Formula & Space group & Case & Method & Remark & Result \\
\hline
La$_{2}$Ni$_{3}$MnSn$_{4}$ & P$\bar{4}$m2, #115 & - & LDA & not the ground state & N(E) within ~0.2 eV of E$_{F}$ 0.686 states/eV per atom; spin polarisation of the electronic states near the Fermi level -0.69 %; highest spin moment of any atom 3.248 Bohr magnetons \\
NiSbSn & R-3m & -1.5% biaxial strain in the (0001) plane & LDA & - & N(E) within ~0.2 eV of E$_{F}$ 0.551 states/eV per atom \\
Ta2Mo3 & Fmmm & - & HSEsol & - & N(E) within ~0.2 eV of E$_{F}$ 0.468 states/eV per atom \\
HfVAl & P4/nmm & on the lattice of HfVGa & HSE06 & - & N(E) within ~0.2 eV of E$_{F}$ 0.654 states/eV per atom \\
(001)-oriented FeNiSe$_{4}$ surface & P2$_{1}$/c, #14 & 11.5 Å slab & BEEF-vdW & - & N(E) within ~0.2 eV of E$_{F}$ 0.521 states/eV per atom; spin polarisation of the electronic states near the Fermi level 6.77 %; highest spin moment of any atom 0.599 Bohr magnetons \\
Nb2Cr3Mo & R-3m & +0.5% biaxial strain in the (0001) plane & MN15-L & - & N(E) within ~0.2 eV of E$_{F}$ 1.154 states/eV per atom \\
Bi$_{2}$RuCoO$_{6}$ & C2/m, #12 & - & TPSS & - & N(E) within ~0.2 eV of E$_{F}$ 0.303 states/eV per atom; spin polarisation of the electronic states near the Fermi level 12.00 %; highest spin moment of any atom 0.958 Bohr magnetons \\
Mg$_{2}$Al$_{6}$N & Fm$\bar{3}$m, #225 & constrained to the Mg$_{2}$Sc$_{6}$N lattice & PBEsol & - & N(E) within ~0.2 eV of E$_{F}$ 0.430 states/eV per atom; elastic stiffness coefficient c$_{11}$ -8.13 GPa; elastic stiffness coefficient c$_{12}$ 8.23 GPa; elastic stiffness coefficient c$_{44}$ -1.68 GPa \\
Pb2CdTe3 & I4/mmm & on the lattice of Hg2CdTe3 & PBEsol & - & N(E) within ~0.2 eV of E$_{F}$ 0.191 states/eV per atom \\
Y$_{3}$AuAg$_{2}$ & P$\bar{3}$m1, #164 & - & LDA & - & N(E) within ~0.2 eV of E$_{F}$ 0.680 states/eV per atom \\
FePtP & P4/nmm, #129 & - & LDA & - & N(E) within ~0.2 eV of E$_{F}$ 0.822 states/eV per atom \\
ordered RhSn$_{1.5}$Ge$_{0.5}$ & Fmm2, #42 & - & r2SCAN & - & N(E) within ~0.2 eV of E$_{F}$ 0.376 states/eV per atom \\